Computed values

With r2SCAN, we obtain for TiZrW$_{2}$Si$_{2}$ (titanium zirconium tungsten silicide) in I4mm, no. 107 a unit cell volume (12 atoms) of 198.2 Å³. With revPBE, we obtain for LuNi$_{2}$ Laves phase a volume of the conventional unit cell of 358.4 Å³ and a number of formula units Z of 8. With PBEsol, we obtain for LiBiSe$_{2}$ (lithium bismuth selenide) in P4mm, no. 99 a unit cell volume of 97.26 Å³ and a number of formula units Z of 1. With r2SCAN, we obtain for ordered Ta$_{0.5}$Nb$_{0.5}$ in Pmm2, no. 25 a volume of the unit cell (8 atoms) of 144.2 Å³. With r2SCAN+rVV10, we obtain for KAgAl2Cl8 in R-3 a unit cell volume (hexagonal axes) of 914.4 Å³ and a number of atoms in the cell of 36. Calculations on MnPt2Sn4 in R-3m with r2SCAN yield a unit cell volume (hexagonal axes) of 453.8 Å³, a number of formula units Z of 3 and a volume per atom of 21.61 Å³. Calculations on MnP-type NiSi in Pnma, no. 62 with PET-OMat-S (machine-learned potential) yield a unit cell volume (8 atoms) of 96.93 Å³ and a volume per atom of 12.12 Å³. Calculations on Mg$_{4}$SnTe$_{5}$ (magnesium tin telluride) in Immm, no. 71 with optB88-vdW yield a unit cell volume (Z = 2) of 572.2 Å³. Calculations on BaAg$_{3}$In$_{2}$ intermetallic in P6/mmm, no. 191 with r2SCAN yield a conventional cell volume (6 atoms) of 148.8 Å³. With PBEsol, we obtain for HfTiAu$_{8}$Zn$_{6}$ intermetallic in Cmmm, no. 65 a unit cell volume (32 atoms) of 509.1 Å³ and a volume per atom of 15.91 Å³. With PET-OMat-S (machine-learned potential), we obtain for Hf3SnO8 in R-3m a cell volume V (hexagonal axes) of 396.4 Å³ and a number of atoms in the cell of 36. With HISS, we obtain for wurtzite MgS a conventional cell volume of 90.05 Å³ and a number of atoms in the cell of 4. Calculations on Ga$_{3}$AlPAs$_{3}$ in Pmm2, no. 25 with MACE-MPA-0 (machine-learned potential) yield a unit-cell volume of 182.8 Å³ and a number of formula units Z of 1. With r2SCAN, we obtain for HfPtAu$_{7}$ intermetallic in Imm2, no. 44 a conventional cell volume of 316.9 Å³, a number of atoms in the cell of 18 and a volume per atom of 17.61 Å³. With HSEsol, we obtain for Na$_{2}$In$_{2}$Sb$_{7}$As in P2$_{1}$/m, no. 11 a unit cell volume of 737.5 Å³ and a number of formula units Z of 2. Calculations on MnFe$_{3}$ intermetallic in P4/mmm, no. 123 with PET-OMat-S (machine-learned potential) yield a volume of the conventional unit cell of 44.93 Å³ and a number of atoms in the cell of 4. Calculations on Cd$_{2}$Hg$_{2}$SeS$_{3}$ in C2, no. 5 with r2SCAN yield a cell volume (16 atoms) of 424.5 Å³. With PBE, we obtain for half-Heusler TiNiSb a unit-cell volume of 210.8 Å³ and a number of atoms in the cell of 12. With r2SCAN, we obtain for Zr$_{3}$PtPdNiAl$_{3}$ in P$\bar{6}$2m, no. 189 a cell volume V (18 atoms) of 307.6 Å³. Calculations on C$_{4}$H$_{6}$N$_{2}$Se$_{3}$ in P2$_{1}$/c, no. 14 with PET-MAD-S 1.6+D3(BJ) (machine-learned potential) yield a unit-cell volume of 1592 Å³ and a number of atoms in the cell of 120. With r2SCAN, we obtain for AlV$_{3}$S$_{6}$ (aluminum vanadium sulfide) in P$\bar{1}$, no. 2 a unit cell volume (Z = 1) of 177.0 Å³. With MACE-MPA-0 (machine-learned potential), we obtain for Mg4PdCu2 in R-3m a cell volume V (hexagonal axes) of 371.9 Å³ and a number of formula units Z of 3. Calculations on Ag$_{3}$Al$_{4}$ intermetallic in Amm2, no. 38 with PBE yield a unit cell volume (14 atoms) of 242.9 Å³ and a volume per atom of 17.35 Å³. With MACE-MPA-0 (machine-learned potential), we obtain for HfZr$_{2}$TaN$_{4}$ (hafnium zirconium tantalum nitride) in P4mm, no. 99 a cell volume of 94.24 Å³ and a number of atoms in the cell of 8.